Calculated properties

Within HSE06+D3, ZrICl (P1, no. 1) (P1 order) is found to have a D_calc of 4.934 g/cm³, an average nearest-neighbour interatomic distance of 2.719 Å, an a-axis lattice constant of 7.024 Å, a lattice constant b of 7.411 Å and a lattice parameter c of 7.698 Å.
Within r²SCAN+rVV10, InTe5 (Cm, no. 8) is found to have an elastic modulus c11 of 41.4 GPa, an elastic modulus c12 of 38.1 GPa, an elastic modulus c13 of 34.3 GPa, an elastic modulus c22 of 67.3 GPa, an elastic modulus c23 of 50.1 GPa and an elastic modulus c33 of 63.3 GPa.
Within r²SCAN, the (103) facet of MoLu2O6 (I-42m, no. 121) (terminated by O over O and Lu, from the bulk band edges) is found to have a surface ionization energy of 7.5 eV.
Sc2GeTe4 (C2/m) was studied in r²SCAN+rVV10, where its specific heat at constant volume at 298 K equals 0.251 J/(g K).